DFT results

formula; symmetry; functional; result
TaMoRhPt; Pmmm, no. 47; DFT-r2SCAN; "electrons per atom (filled shells, Pt 5d) 8.7; band centre from the Fermi level (filled shells, Pt 5d) -4.36 eV"
La2Ir4InSi3; P-4m2, no. 115; DFT-r2SCAN; "electrons per atom (filled shells, In 5s) 1.1; band centre from the Fermi level (filled shells, In 5s) -6.51 eV; electrons per atom (filled shells, In 5p) 2.0; band centre from the Fermi level (filled shells, In 5p) -4.17 eV; electrons per atom (filled shells, Si 3p) 2.8; band centre from the Fermi level (filled shells, Si 3p) -4.04 eV"
Cr2MnSnN; P4/mmm, no. 123; DFT-r2SCAN; "electrons per atom (filled shells, Cr 3d) 4.9; band centre from the Fermi level (filled shells, Cr 3d) -2.35 eV; electrons per atom (filled shells, Mn 3d) 5.5; band centre from the Fermi level (filled shells, Mn 3d) -3.29 eV; electrons per atom (filled shells, Sn 5s) 1.5; band centre from the Fermi level (filled shells, Sn 5s) -8.44 eV"
MgIr3; Imm2; DFT-r2SCAN; "electrons per atom (filled shells, Ir 5d) 8.0; band centre from the Fermi level (filled shells, Ir 5d) -3.46 eV"
NiPSe3; R-3; r2SCAN+rVV10; "electrons per atom (filled shells, Ni 3d) 8.6; band centre from the valence band top (filled shells, Ni 3d) -2.26 eV; electrons per atom (filled shells, P 3p) 3.1; electrons per atom (filled shells, Se 4p) 4.4; band centre from the valence band top (filled shells, Se 4p) -3.06 eV"
RaBiBS4; C2/m; r2SCAN+rVV10; "electrons per atom (filled shells, Bi 6s) 1.9; band centre from the valence band top (filled shells, Bi 6s) -9.79 eV; electrons per atom (filled shells, Bi 6p) 2.2; electrons per atom (filled shells, B 2p) 2.3; electrons per atom (filled shells, S 3p) 4.7; band centre from the valence band top (filled shells, S 3p) -1.93 eV"
PdCu3Al2; C2/m, no. 12; DFT-r2SCAN; "electrons per atom (filled shells, Pd 4d) 9.4; band centre from the Fermi level (filled shells, Pd 4d) -4.03 eV; electrons per atom (filled shells, Cu 3d) 9.8; band centre from the Fermi level (filled shells, Cu 3d) -3.31 eV; electrons per atom (filled shells, Al 3p) 2.4; band centre from the Fermi level (filled shells, Al 3p) -4.28 eV"
Mg6Pd3Ga; Cmc21, no. 36; DFT-r2SCAN; "electrons per atom (filled shells, Pd 4d) 9.7; band centre from the Fermi level (filled shells, Pd 4d) -3.18 eV; electrons per atom (filled shells, Ga 4s) 1.7; band centre from the Fermi level (filled shells, Ga 4s) -6.30 eV; electrons per atom (filled shells, Ga 4p) 3.4; band centre from the Fermi level (filled shells, Ga 4p) -2.61 eV"
NaTl2PaS4; P2/m, no. 10; r2SCAN+rVV10; "electrons per atom (filled shells, S 3p) 4.5; band centre from the valence band top (filled shells, S 3p) -2.13 eV"
Sc2NiGeSi; C2/m; DFT-r2SCAN; "electrons per atom (filled shells, Ge 4p) 3.3; band centre from the Fermi level (filled shells, Ge 4p) -2.94 eV; electrons per atom (filled shells, Si 3p) 3.2; band centre from the Fermi level (filled shells, Si 3p) -3.51 eV"
PbSn(PO4)2; P21/c, no. 14; DFT-r2SCAN; "electrons per atom (filled shells, Pb 6s) 1.9; band centre from the valence band top (filled shells, Pb 6s) -4.59 eV; electrons per atom (filled shells, Pb 6p) 0.8; band centre from the valence band top (filled shells, Pb 6p) -3.07 eV; electrons per atom (filled shells, Sn 5s) 0.6; band centre from the valence band top (filled shells, Sn 5s) -8.10 eV"
Th2Fe17H3; R-3m, no. 166; DFT-r2SCAN; "electrons per atom (filled shells, H 1s) 1.2; band centre from the Fermi level (filled shells, H 1s) -6.66 eV"
Sr3Ni4Cu4; I-43m; DFT-r2SCAN; "electrons per atom (filled shells, Ni 3d) 9.0; band centre from the Fermi level (filled shells, Ni 3d) -1.33 eV; electrons per atom (filled shells, Cu 3d) 9.8; band centre from the Fermi level (filled shells, Cu 3d) -2.59 eV"
Cs4AuICl2; I4/mmm, no. 139; r2SCAN+rVV10; "electrons per atom (filled shells, Cl 3p) 5.8; band centre from the valence band top (filled shells, Cl 3p) -1.58 eV"
Ti3Pd6Sn; P-1, no. 2; DFT-r2SCAN; "electrons per atom (filled shells, Ti 3d) 2.7; band centre from the Fermi level (filled shells, Ti 3d) -2.09 eV; electrons per atom (filled shells, Pd 4d) 9.3; band centre from the Fermi level (filled shells, Pd 4d) -3.64 eV; electrons per atom (filled shells, Sn 5s) 1.4; band centre from the Fermi level (filled shells, Sn 5s) -8.13 eV"
NbIrP; Pnma, no. 62; DFT-r2SCAN; "electrons per atom (filled shells, Nb 4d) 4.4; band centre from the Fermi level (filled shells, Nb 4d) -3.14 eV; electrons per atom (filled shells, Ir 5d) 7.9; band centre from the Fermi level (filled shells, Ir 5d) -4.19 eV; electrons per atom (filled shells, P 3p) 3.5; band centre from the Fermi level (filled shells, P 3p) -6.13 eV"
C12H14AgF6N6P; C2/c; r2SCAN+rVV10; "electrons per atom (filled shells, N 2p) 3.3; band centre from the valence band top (filled shells, N 2p) -4.97 eV; electrons per atom (filled shells, H 1s) 0.7; band centre from the valence band top (filled shells, H 1s) -6.24 eV; electrons per atom (filled shells, F 2p) 5.6; band centre from the valence band top (filled shells, F 2p) -5.63 eV"
EuUO3; Pnma, no. 62; r2SCAN+U; "electrons per atom (filled shells, Eu 5d) 0.8; band centre from the valence band top (filled shells, Eu 5d) -5.27 eV; electrons per atom (filled shells, Eu 4f) 6.9; band centre from the valence band top (filled shells, Eu 4f) -0.11 eV; electrons per atom (filled shells, U 6d) 1.4; band centre from the valence band top (filled shells, U 6d) -5.91 eV"
Na3CrV3S8; R3m, no. 160; DFT-r2SCAN; "electrons per atom (filled shells, Cr 3d) 4.7; band centre from the Fermi level (filled shells, Cr 3d) -2.26 eV; electrons per atom (filled shells, V 3d) 3.6; band centre from the Fermi level (filled shells, V 3d) -2.31 eV; electrons per atom (filled shells, S 3p) 4.8; band centre from the Fermi level (filled shells, S 3p) -3.24 eV"
Zr2Zn3Ga3; Pmmm; DFT-r2SCAN; "electrons per atom (filled shells, Ga 4p) 2.5; band centre from the Fermi level (filled shells, Ga 4p) -3.42 eV"
YPuNBr3; C2/m, no. 12; r2SCAN+rVV10; "electrons per atom (filled shells, N 2p) 4.0; band centre from the valence band top (filled shells, N 2p) -2.82 eV; electrons per atom (filled shells, Br 4p) 5.3; band centre from the valence band top (filled shells, Br 4p) -4.00 eV"
La2CoRu; P21/m, no. 11; DFT-r2SCAN; "electrons per atom (filled shells, La 5d) 2.2; band centre from the Fermi level (filled shells, La 5d) -1.81 eV; electrons per atom (filled shells, La 4f) 0.2; band centre from the Fermi level (filled shells, La 4f) -1.51 eV; electrons per atom (filled shells, Co 3d) 7.7; band centre from the Fermi level (filled shells, Co 3d) -2.29 eV"
Zn2Al2Sn; I4/mmm; DFT-r2SCAN; "electrons per atom (filled shells, Zn 3d) 9.9; band centre from the Fermi level (filled shells, Zn 3d) -7.92 eV; electrons per atom (filled shells, Al 3p) 2.5; band centre from the Fermi level (filled shells, Al 3p) -4.07 eV; electrons per atom (filled shells, Sn 5s) 1.8; band centre from the Fermi level (filled shells, Sn 5s) -6.53 eV"
LaAg2TeO6; P21/c; DFT-r2SCAN; "electrons per atom (filled shells, Ag 4d) 9.7; band centre from the Fermi level (filled shells, Ag 4d) -2.48 eV; electrons per atom (filled shells, La 5d) 1.2; band centre from the Fermi level (filled shells, La 5d) -3.82 eV; electrons per atom (filled shells, La 4f) 0.2; band centre from the Fermi level (filled shells, La 4f) -2.52 eV"